Calculated properties

formula & theory & ρ_mass [g cm⁻³] & number density n [atoms/nm³] & ⟨CN⟩ \\
\hline
amorphous Te-Ge-Se-Si (32 at.% Ge, 21.5 at.% Se and 10 at.% Si, balance Te) & a learned potential & 4.686 & 31.487 & 2.874 \\